Computed values

Cs2PuO2Br4 (space group C2/m) | DFT (PBEsol) | net magnetic moment 2.00 μB per formula unit
MgTa6S3 (space group I4/mmm, tetragonal) | r²SCAN+rVV10 | net magnetic moment 0.00 μB per formula unit